Calculated properties

compound & symmetry & case & method & theoretical energy band gap [eV] & experiment \\
\hline
TiSn2S4Se2 & P-3m1 & - & rVV10+SOC & 0.16 & - \\
chalcopyrite ZnGeAs2 & I-42d & +1.2% equibiaxial strain in (110) & LC-ωPBE & 5.61 & unstrained ZnGeAs2 (chalcopyrite, I-42d): band gap 1.15 eV (300 K) \\
CsCl-type TiRu & - & [001]–[110] shear strain: +4.5% & HSE06 hybrid DFT & 0.00 & unstrained TiRu (B2, Pm-3m): band gap 0 eV (a metal, no gap) \\
Mg3CuAu6 & P21/m & - & r2SCAN meta-GGA & 0.00 & - \\
BiAs3Se6 & P21/m & - & r2SCAN meta-GGA & 0.74 & - \\
LiIrF5 & C2/c & - & HSE06 hybrid DFT & 2.31 & - \\
Ga2Br3I3 & P-6 & at 3 GPa & HSE06+D3(BJ) & 2.94 & - \\
NaCu2UBr8 & P-1 & - & r2SCAN+U & 0.31 & - \\
Cu2SiS3 & Cmc21 & -3% equibiaxial strain in (001) & PBE0-1/3 & 3.62 & unstrained Cu2SiS3 (phase not stated): band gap 2.56 eV \\
VMnCoIr & Pmmm & - & r2SCAN meta-GGA & 0.00 & - \\
YAu2 & Imma & - & r2SCAN meta-GGA & 0.00 & - \\
C6H8BrN3O2 & P21/c & - & r2SCAN+rVV10 & 2.60 & - \\